Computed values

Compound & Space group & Method & Computed energy band gap [eV] & lab value \\
\hline
zirconium(IV) nitride (Zr3N4) & R-3m & evGW0 & 1.91 & Zr3N4 (cubic Th3P4 type, I-43d): band gap 1.6 eV (direct; spectroscopy combined with theory, soft X-ray spectroscopy) \\